Within DFT-r2SCAN, Ca2Pd3Ga4 (Fmmm, No. 69) is found to have a unit-cell volume (36 atoms) of 681.8 Å³.
Ti2PtPdSi2 (Pmn21, No. 31) was studied in MACE-MPA-0 (machine-learned potential), where its volume of the conventional unit cell equals 179.3 Å³ and its number of atoms in the cell equals 12.
Na2BiInSe4 (P2/m, No. 10) was studied in r2SCAN+rVV10, where its unit cell volume equals 200.8 Å³ and its number of atoms in the cell equals 8.
Within DFT-r2SCAN, AgZn15 (P-6m2, No. 187) is found to have a unit cell volume of 228.0 Å³ and a number of atoms in the cell of 16.